First-principles data

* iron(II) aluminate [Fd-3m]: revPBE+D3 (remark: D3 may have made this false) cell volume (Z = 8) 541.0 Å³, volume per atom 9.660 Å³
* ordered Cs0.5Na0.5Pd2As2 [Amm2]: DFT-r2SCAN cell volume 473.2 Å³, number of atoms in the cell 20
* GaBe2AsTe2 [Imm2]: r2SCAN+rVV10 cell volume (12 atoms) 269.2 Å³
* Sr2Si5N8 [Pmn2_1]: OFR2 cell volume (Z = 2) 365.1 Å³
* CuAg2CeCl8 [P-1]: r2SCAN+rVV10 cell volume (Z = 1) 288.4 Å³
* SiS2 [P-31c]: r2SCAN+D4 cell volume (78 atoms) 1490 Å³
* NiPoF6 [I4/m]: r2SCAN+U cell volume 267.7 Å³, number of formula units Z 2
* NiCoMoSi3 [R3m]: DFT-PBEsol cell volume (hexagonal axes, Z = 3) 241.4 Å³
* Sn3Mg [Pm-3m]: DFT-r2SCAN cell volume 101.8 Å³, number of formula units Z 1
* Ga2MnMg6 [P-62m]: SevenNet-0 (machine-learned potential) (remark: not the ground state) cell volume 176.2 Å³, number of atoms in the cell 9
* ErSi2 [P6/mmm]: LAK cell volume (3 atoms) 55.77 Å³
* Hg3VS2F6 [C2/m]: r2SCAN+U+rVV10 cell volume 410.4 Å³, number of atoms in the cell 24
* Ni3Sc [P6_3/mmc]: DFT-r2SCAN cell volume (Z = 2) 100.5 Å³
* ScCu2O4 [C2/c]: DFT-r2SCAN cell volume 276.4 Å³, number of formula units Z 4
* delta-V2AgO5: DFT-r2SCAN cell volume 376.0 Å³, number of formula units Z 4
* iridium triantimonide [Im-3]: AM05 cell volume 796.1 Å³, number of atoms in the cell 32
* NbLaSn2O6 [Fm-3m]: DFT-PBEsol cell volume (40 atoms) 625.7 Å³, volume per atom 15.64 Å³
* HfYF7 [Cmcm]: DFT-r2SCAN cell volume (Z = 4) 527.8 Å³
* cubic thoria: BLYP cell volume (Z = 4) 183.4 Å³
* Ga2GeS [I-42d]: DFT-r2SCAN cell volume (16 atoms) 353.1 Å³
* BaH2TeO2F4 [Pmn2_1]: DFT-PBEsol cell volume (Z = 2) 265.4 Å³
* ordered Ga0.5Sc0.5N [P-6m2]: DFT-PBEsol cell volume 48.57 Å³, number of atoms in the cell 4
* tetragonal zirconium dioxide: DFT-PBE cell volume (Z = 2) 69.56 Å³, volume per atom 11.59 Å³
* CrRbF6 [R-3]: r2SCAN+U cell volume (hexagonal axes) 358.6 Å³, number of atoms in the cell 24
* LaNi2 [I41/amd]: DFT-r2SCAN cell volume (Z = 4) 228.2 Å³, volume per atom 19.02 Å³
* GaInO3 [R32]: MACE-MPA-0 (machine-learned potential) cell volume (hexagonal axes, 30 atoms) 346.5 Å³
* Tl2Na5Cl7 [Cmmm]: DFT-r2SCAN cell volume (28 atoms) 705.9 Å³
* Ni2ScSi2 [I4/mmm]: DFT-PBEsol cell volume (Z = 2) 135.4 Å³, volume per atom 13.54 Å³
* orthorhombic Sb2Se3 [Pnma]: MACE-MPA-0+D3(BJ) (machine-learned potential) cell volume (20 atoms) 547.5 Å³, volume per atom 27.37 Å³
* Mn3Li2O7 [P-1]: DFT-r2SCAN cell volume 234.5 Å³, number of atoms in the cell 24
* Re3Si [Pm-3n]: DFT-PBEsol cell volume 112.6 Å³, number of atoms in the cell 8
* MgGeAs2 [I-42d]: vdW-DF-cx cell volume 395.8 Å³, number of atoms in the cell 16